DFT results

1. VBi intermetallic (Pmma): r2SCAN+rVV10 magnetic moment 0.04 μB/atom
2. cesium manganese zirconium selenide (CsMnZrSe3) (Cmcm): r2SCAN+rVV10 ⟨q_Bader⟩(Cs) 0.80 e, ⟨q_Bader⟩(Mn) 0.93 e, ⟨q_Bader⟩(Zr) 1.86 e, ⟨q_Bader⟩(Se) -1.20 e
3. Ag2CdGeSe3Te (Cm): PBEsol E_f -0.21 eV per atom
4. GdNiAl4 (Cmcm): r2SCAN ⟨q_Bader⟩(Gd) 1.31 e, ⟨q_Bader⟩(Ni) -3.65 e, ⟨q_Bader⟩(Al) 0.59 e
5. BaSr5O6 (C2/m), at 300 K: r2SCAN κ_lat (a axis) 4.9 W/(m K), κ_ph ∥ b 4.7 W/(m K), lattice thermal conductivity along the c axis 4.9 W/(m K)
6. magnesium vanadium oxide (MgV2O4) (I4_1/a), single Mg ↔ V site swap, charge: 0: r2SCAN+U formation energy of a close antisite pair 0.75 eV
7. Y3Cu2Ga4 intermetallic (C2/m): r2SCAN electronic DOS at the Fermi energy 0.41 per eV per atom
8. Ce(AsO4)F (Pnma): r2SCAN bulk modulus K 98 GPa
9. Sr4Sc4In3Ga intermetallic (I4mm), +2% uniaxial strain along [110]: r2SCAN strain energy per atom 2.410 meV per atom, axial stress under uniaxial loading (tensile positive) 1.264 GPa
10. strontium aluminum telluride (SrAl2Te4) (I422): rev-vdW-DF2 volume per atom 33.4 Å3/atom
11. C10H24Cu2N4O8 (P-1), at 2 GPa: MVS (remark: not the ground state) largest local spin magnetic moment μ_spin 0.002 Bohr magnetons
12. Ag2InGaSe4 (I-4), start: r²SCAN, carriers: electrons: G0W0 from r2SCAN m_e* (G0W0, lightest direction) 0.11 m_e, G₀W₀ conduction-band effective mass in the heavy-mass direction 0.11 m_e, assured electron density-of-states effective mass (G0W0) 0.11 m_e, N_v*K* (electrons, G_0W_0) 0.9, assured Fermi surface complexity factor for electrons from G0W0 0.9